Computed values

| Formula | Space group | Method | Result |
|---|---|---|---|
| O6 Pt1 Sb1 Sr2 | C2/m, no. 12 | r²SCAN | ⟨μ_spin(Pt)⟩ including induced moments 0.84 μB |
| Ti2Fe2Co2InAl | P-4m2 | r²SCAN | ⟨μ_spin(Fe)⟩ including induced moments 1.51 μB; ⟨μ_spin(Co)⟩ including induced moments 0.69 μB |
| Cr3 Mg2 Sc1 Se8 | R-3m, no. 166 | r²SCAN | ⟨μ_spin(Cr)⟩ including induced moments 3 μB |
| Si2 Ti2 Y1 | I4/mmm, no. 139 | r²SCAN | ⟨μ_spin(Ti)⟩ including induced moments 0.91 μB |
| F5 Li2 Mo1 O1 | Cm, no. 8 | r²SCAN+U | ⟨μ_spin(Mo)⟩ including induced moments 1 μB |
| CsIn2CrF6 | Pnnm | r²SCAN+U | ⟨μ_spin(Cr)⟩ including induced moments 3 μB |
| S6 V2 W1 | C2/m, no. 12 | r²SCAN | ⟨μ_spin(V)⟩ including induced moments 0.76 μB |
| Fe1 O3 Rb3 | C2/m, no. 12 | r²SCAN | ⟨μ_spin(Fe)⟩ including induced moments 4.88 μB |
| ordered TiPtGa0.5Al0.5 | P-6m2, no. 187 | r²SCAN | ⟨μ_spin(Ti)⟩ including induced moments 0.56 μB |
| Cu3 O12 Ti4 | Im-3, no. 204 | r²SCAN | ⟨μ_spin(Cu)⟩ including induced moments 0.33 μB |
| Co1 O6 Se1 Sr1 | C2, no. 5 | r²SCAN+U | ⟨μ_spin(Co)⟩ including induced moments 1 μB |
| Ag1 C2 Li2 O6 | P-1, no. 2 | r²SCAN | ⟨μ_spin(Ag)⟩ including induced moments 1 μB |
| ZnCoSnF6 | P312 | r²SCAN+U | ⟨μ_spin(Co)⟩ including induced moments 3 μB |
| quadruple perovskite CaCu3Mn4O12 | - | r²SCAN | ⟨μ_spin(Cu)⟩ including induced moments 0.82 μB; ⟨μ_spin(Mn)⟩ including induced moments 2.86 μB |
| As1 Cr1 O4 | Pnma, no. 62 | r²SCAN+U | ⟨μ_spin(Cr)⟩ including induced moments 3 μB |
| Fr2AuCl4 | P4/mmm | r²SCAN+rVV10 | ⟨μ_spin(Au)⟩ including induced moments 1 μB |
| Ca1 Fe3 O12 Ti4 | Im-3, no. 204 | r²SCAN+U | ⟨μ_spin(Fe)⟩ including induced moments 4 μB |
| Nb2 Sn1 Ti1 | P4_2/mmc, no. 131 | r²SCAN | ⟨μ_spin(Ti)⟩ including induced moments 1.29 μB |
| Cl8 Na6 Pd1 | Fm-3m, no. 225 | r²SCAN | ⟨μ_spin(Pd)⟩ including induced moments 2 μB |
| Cu1 Ge4 Ho2 O12 | P-1, no. 2 | r²SCAN+U | ⟨μ_spin(Cu)⟩ including induced moments 1 μB |
| Pd(BF4)F | P4/n | r²SCAN | ⟨μ_spin(Pd)⟩ including induced moments 2 μB |
| Cl5 Cs2 Ir1 O1 | Cmcm, no. 63 | r²SCAN+rVV10 | ⟨μ_spin(Ir)⟩ including induced moments 2 μB |